According to r²SCAN, AcB2O4Br in P-1 has a first-neighbor distance r(B–O) of 1.32 angstrom, a first-neighbor distance r(Ac–O) of 2.49 angstrom and a first-neighbor distance r(B–Br) of 3.06 angstrom.
According to r²SCAN+rVV10, LiPaZrSe4 in Imma has a first-neighbor distance r(Li–Se) of 2.53 angstrom, a first-neighbor distance r(Zr–Se) of 2.73 angstrom and a first-neighbor distance r(Pa–Se) of 2.85 angstrom.
At the r²SCAN+U level, Fe2Cs3F9 in P6_3/mmc (at 300 kelvin) shows a median free path ℓ of the phonons that carry heat of 6.1 nm, a v_median of heat-carrying phonons of 1.6 km s⁻¹ and a median phonon scattering time for heat-carrying modes of 4.0 ps.
At the r²SCAN+rVV10 level, hexagonal YCu5(10-10)/tetragonal Sr4P2O(101) shows a closest atomic contact across the interface of 2.30 angstrom and an interface dipole potential of 2.53 eV.
At the r²SCAN level, Zn11FeHf in C2/m shows a Hf 5d projected DOS at the Fermi level (states/eV per Hf atom) of 0.85, a Fe 3d projected DOS at the Fermi level (states/eV per Fe atom) of 1.09 and a Zn 3d projected DOS at the Fermi level (states/eV per Zn atom) of 0.008.
At the MACE-MPA-0 (machine-learned potential) level, Mg6SSe2Te3 in Pm shows a lowest optical-branch frequency at the BZ center (negative for an imaginary mode) of 40.39 cm⁻¹.
At the GGA-PBEsol level, Ti6In2O in C2/m shows a net magnetization of 0.00 μB/atom.
At the r²SCAN level, SnPd2SrP in P4/nmm shows a spectral extent of optical hyperbolicity of 0.00 eV and a ⟨ε2^inter⟩ (800–2500 nm) of 24.